First-principles data

DFT-r2SCAN gives Zr3Pd2Al in P4/mmm an absorption cross section per unit volume of a small sphere in water from 400 to 700 nm of 18 μm²/μm³ and an absorption cross section per unit volume of a small sphere in water from 700 to 1350 nm of 5.2 μm²/μm³.
DFT-r2SCAN gives SrMg4Ga2 in Cmmm an absorption cross section per unit volume of a small sphere in water from 400 to 700 nm of 15 μm²/μm³ and an absorption cross section per unit volume of a small sphere in water from 700 to 1350 nm of 5.1 μm²/μm³.
DFT-r2SCAN predicts that Ca2NiRhSn4 in Amm2 has an absorption cross section per unit volume of a small sphere in water from 400 to 700 nm of 16 μm²/μm³ and an absorption cross section per unit volume of a small sphere in water from 700 to 1350 nm of 7.3 μm²/μm³.
DFT-r2SCAN predicts that La4RhZn in F-43m has an absorption cross section per unit volume of a small sphere in water from 400 to 700 nm of 19 μm²/μm³ and an absorption cross section per unit volume of a small sphere in water from 700 to 1350 nm of 3.6 μm²/μm³.
DFT-r2SCAN gives Mg2ZrTi in P4mm an absorption cross section per unit volume of a small sphere in water from 400 to 700 nm of 12 μm²/μm³ and an absorption cross section per unit volume of a small sphere in water from 700 to 1350 nm of 3.6 μm²/μm³.
DFT-r2SCAN predicts that CaYAu2 in Amm2 has an absorption cross section per unit volume of a small sphere in water from 400 to 700 nm of 36 μm²/μm³ and an absorption cross section per unit volume of a small sphere in water from 700 to 1350 nm of 4.8 μm²/μm³.
DFT-r2SCAN gives Rh2AuIn4 in R-3m an absorption cross section per unit volume of a small sphere in water from 400 to 700 nm of 20 μm²/μm³ and an absorption cross section per unit volume of a small sphere in water from 700 to 1350 nm of 5.4 μm²/μm³.
r2SCAN+rVV10 gives telluronevskite (Bi3TeSe2) an absorption cross section per unit volume of a small sphere in water from 400 to 700 nm of 5.9 μm²/μm³ and an absorption cross section per unit volume of a small sphere in water from 700 to 1350 nm of 1.9 μm²/μm³.